Calculated properties

1. VNiPt14 (#123): DFT-r2SCAN net spin moment 0.00 μB/atom
2. K2NiCl4 (#139): r2SCAN+U+rVV10 net spin moment 0.00 μB/atom
3. Zn3MnS4 (P3m1): r2SCAN+rVV10 net spin moment 0.00 μB/atom
4. ZnRuF7 (#15): r2SCAN+rVV10 net spin moment 0.00 μB/atom
5. BaRuF5 (#19): DFT-r2SCAN (remark: the magnetic order is undecided) net spin moment 0.14 μB/atom
6. Zr6Fe2Pd (#71): DFT-r2SCAN net spin moment 0.07 μB/atom
7. Mn3Cr8Si5 (#221): DFT-PBEsol (remark: doubtful) net spin moment 0.25 μB/atom
8. CsCuTeS3 (#198): r2SCAN+rVV10 net spin moment 0.00 μB/atom
9. Fe2MnGa (P4/mmm): DFT-r2SCAN net spin moment 2.04 μB/atom
10. CrNi6Ir (#139): DFT-r2SCAN net spin moment 0.15 μB/atom
11. TiCrGe (#189): DFT-PBEsol net spin moment 0.38 μB/atom
12. La3Pd2Sn2 (#57): DFT-r2SCAN net spin moment 0.12 μB/atom
13. Sc3MoO6 (#148): r2SCAN+U net spin moment 0.00 μB/atom
14. PdAg2 (#139): r2SCAN+rVV10 net spin moment 0.00 μB/atom
15. hexagonal Mn5Si3 (#193): r2SCAN0 (remark: in its own antiferromagnetic order) net spin moment 0.00 μB/atom
16. BaMo2O4 (#74): rSCAN net spin moment 0.00 μB/atom
17. Gd3AlO (P4/mbm): DFT-r2SCAN net spin moment 4.54 μB/atom
18. BaFe2O4 (Cmc21): r2SCAN+U net spin moment 0.00 μB/atom
19. B2 MnZn (Pm-3m): DFT-r2SCAN net spin moment 0.00 μB/atom
20. Fe3PtAs4 (#6): DFT-r2SCAN net spin moment 0.28 μB/atom
21. Cr3Pd (#223), at the lattice parameters of V3Pd: r2SCAN+rVV10 net spin moment 0.99 μB/atom
22. manganese orthostannate (#55): r2SCAN+U net spin moment 0.00 μB/atom [lab value: Mn2SnO4 (spinel, Fd-3m): saturation moment per atom 0.05 μB (0 K)]
23. AgZnSeBr (#29): r2SCAN+rVV10 net spin moment 0.00 μB/atom
24. SrPd3Tl2 (P6/mmm): DFT-r2SCAN net spin moment 0.00 μB/atom
25. copper(II) hydrogen sulfate (#14): DFT-r2SCAN net spin moment 0.08 μB/atom
26. NaPuCO5 (#194), (11-20) biaxial strain, ε = +1.2%: DFT-PBEsol net spin moment 0.38 μB/atom
27. HfO(CO3) (P21/c): r2SCAN+rVV10 net spin moment 0.00 μB/atom
28. Ni2P (P-62m): PBE+D3 net spin moment 0.00 μB/atom
29. Nb3Co5 (#65): DFT-r2SCAN net spin moment 0.61 μB/atom
30. Sn2SiS6 (#72): r2SCAN+rVV10 net spin moment 0.00 μB/atom
31. Zr4TaN4 (#87): DFT-r2SCAN net spin moment 0.00 μB/atom
32. YBe2 (#191): r2SCAN+rVV10 net spin moment 0.00 μB/atom